Cs2HgTeBr6 (#225) by r2SCAN+rVV10 -> plasmonic quality −ε1/ε2 at 633 nm 1.3, sunlight absorbed by an opaque piece 55 %, daylight through a 10 nm film 82 %, mean interband ε2 from 800 to 2500 nm 21